Calculated properties

Task: estimate the r²SCAN result for KIr2O4 (R-3m).
Answer: magnetic moment 0.00 μB/formula unit

Task: estimate the r²SCAN result for Nb<sub>4</sub>TaSb<sub>4</sub> (I4/m, tetragonal).
Answer: total magnetic moment per formula unit 0.00 μB

Q: What does r²SCAN give for Rh<sub>2</sub>ZnO<sub>5</sub> (Cc, monoclinic) (remark: the magnetic order is undecided)?
A: The net moment is 1.74 μB/formula unit.

Task: estimate the HSE result for Ag2FeSnS4 (Fmm2).
Answer: total spin moment 0.00 μB/formula unit

Task: estimate the r²SCAN result for Ti<sub>4</sub>Ca<sub>3</sub>N<sub>7</sub> (C2/m, monoclinic).
Answer: total spin moment 0.00 μB per formula unit

Task: estimate the r²SCAN result for KBaW2O6 (P4/mmm) (remark: the magnetic order is undecided).
Answer: magnetic moment 0.00 μB per formula unit

Q: What does r²SCAN give for PbInRh<sub>3</sub>S<sub>2</sub> (R-3m, rhombohedral)?
A: The net magnetic moment is 0.00 μB per formula unit.

Task: estimate the PBEsol+SOC result for Co<sub>3</sub>SrO<sub>4</sub> (P4/mmm, tetragonal) (remark: another spin order may be lower).
Answer: total magnetic moment 4.93 μB per formula unit

Q: What does r²SCAN give for Co<sub>2</sub>CaB<sub>2</sub>N (I4/mmm, tetragonal) (remark: other calculations of this phase find no net moment)?
A: The magnetic moment is 0.93 μB per formula unit.

Task: estimate the r²SCAN result for CuK<sub>2</sub>O<sub>2</sub> (Immm, orthorhombic).
Answer: total spin moment 0.00 μB per formula unit

Task: estimate the r²SCAN result for AgNi<sub>4</sub>Nb (F-43m, cubic).
Answer: magnetic moment per formula unit 0.00 μB

Q: What does MVS give for UPt3 (P63/mmc)?
A: The net magnetic moment per formula unit is 2.00 μB.

Task: estimate the HSE result for PuSi<sub>3</sub> (P4/mmm, tetragonal).
Answer: magnetic moment per formula unit 0.00 μB

Q: What does r²SCAN give for Ti2Ir3 (I4/mmm)?
A: The total spin moment is 0.00 μB per formula unit.

Q: What does revTPSS give for BiFeCaPbO<sub>6</sub> (F-43m, cubic) (remark: another spin order may be lower)?
A: The net moment is 2.88 μB per formula unit.

Q: What does r²SCAN give for In<sub>2</sub>PdAg<sub>2</sub>Co (P3m1, trigonal) (remark: another spin order may be lower)?
A: The net moment is 1.87 μB/formula unit.

Q: What does r²SCAN give for PuNaK<sub>2</sub>F<sub>8</sub> (I4/mmm, tetragonal) (remark: the magnetic order is undecided)?
A: The magnetic moment per formula unit is 3.0 μB.

Q: What does r2SCAN+U+rVV10 give for FeCuICl<sub>3</sub> (P1, triclinic)?
A: The net moment per formula unit is 0.00 μB.

Q: What does r2SCAN+rVV10 give for Sn<sub>5</sub>Zn<sub>5</sub>MnSiSb<sub>3</sub>As<sub>9</sub> (P1, triclinic) (remark: the magnetic order is undecided)?
A: The net moment is 5.00 μB per formula unit.

Q: What does r²SCAN give for Ba4Si4C3 (P21)?
A: The magnetic moment per formula unit is 0.00 μB.

Task: estimate the HISS result for Mo<sub>2</sub>Sm<sub>2</sub>C<sub>3</sub> (C2/m, monoclinic) (remark: other calculations of this phase find no net moment).
Answer: net magnetic moment 10.56 μB per formula unit

Task: estimate the r²SCAN result for ReB<sub>4</sub> (rhenium tetraboride) (P6<sub>3</sub>/mmc, hexagonal).
Answer: magnetic moment 0.00 μB per formula unit

Task: estimate the LDA result for Co<sub>3</sub>Mn (Pm-3m, cubic).
Answer: net magnetic moment 1.54 μB/formula unit

Task: estimate the r²SCAN result for Cu<sub>2</sub>GeTe<sub>3</sub> (copper germanium telluride) (Cc, monoclinic).
Answer: net magnetic moment 0.00 μB/formula unit

Task: estimate the GGA-PBEsol result for Al<sub>3</sub>PdBa (I4mm, tetragonal).
Answer: net moment per formula unit 0.00 μB

Q: What does GGA-PBEsol give for CrNi5 (Cmmm)?
A: The total spin moment per formula unit is 1.44 μB.

Q: What does r²SCAN give for Pt<sub>7</sub>VCa<sub>2</sub>P<sub>3</sub> (I-4m2, tetragonal) (remark: the magnetic order is undecided)?
A: The magnetic moment is 0.00 μB/formula unit.

Task: estimate the r²SCAN result for PdFe<sub>2</sub>MgO<sub>6</sub> (R3, rhombohedral).
Answer: magnetic moment per formula unit 0.00 μB

Task: estimate the r2SCAN+rVV10 result for KZnAs (P-6m2).
Answer: magnetic moment 0.00 μB/formula unit

Q: What does r2SCAN+U give for Fe<sub>5</sub>Ni<sub>2</sub>Li<sub>5</sub>O<sub>12</sub> (C2, monoclinic)?
A: The total magnetic moment per formula unit is 0.00 μB.

Q: What does LDA give for VMoO<sub>5</sub> (vanadyl molybdate) (P4/n, tetragonal) (remark: other calculations of this phase find no net moment)?
A: The magnetic moment is 0.66 μB/formula unit.

Q: What does GGA-PBE give for CuFeSe<sub>2</sub> (copper iron selenide) (P3m1, trigonal) (remark: another spin order may be lower)?
A: The magnetic moment is 3.71 μB per formula unit.